formula, space group, functional, result
K₂C₂O₄·H₂O, "C2/c, No. 15", r2SCAN+rVV10, conventional cell volume (44 atoms) 538.1 Å³
Y₃C₂, "C2/m, No. 12", r²SCAN, cell volume (20 atoms) 410.4 Å³; volume per atom 20.52 Å³
WOSF, "C2, No. 5", r2SCAN+rVV10, unit cell volume 261.3 Å³; number of formula units Z 4
ZnSi₂O₅, "P2₁/c, No. 14", r2SCAN+rVV10, unit-cell volume 390.7 Å³; number of formula units Z 4
Co₂RbF₆, "P2₁/m, No. 11", r2SCAN+U, cell volume (Z = 2) 255.6 Å³
Pt₂Ra₄Se, "R-3m, No. 166", r2SCAN+rVV10, unit cell volume (hexagonal axes) 867.3 Å³; number of formula units Z 3
Pd₃CoS, "R-3c, No. 167", r²SCAN, unit cell volume (hexagonal axes) 423.6 Å³; number of formula units Z 6
CuCoRu₆, "Pm-3, No. 200", r²SCAN, volume of the conventional unit cell 106.9 Å³; number of formula units Z 1
TiCo5, Cmmm, PBEsol, unit-cell volume 131.2 Å³; number of atoms in the cell 12
cubic cadmium difluoride, -, HSE06, volume of the unit cell (Z = 4) 158.9 Å³; volume per atom 13.24 Å³
Tl2ZnTe2, Ibam, r2SCAN+rVV10, unit-cell volume 658.4 Å³; number of atoms in the cell 20
Y₃SeBr₄Cl₃, "P3m1, No. 156", r2SCAN+rVV10, unit-cell volume (Z = 1) 350.1 Å³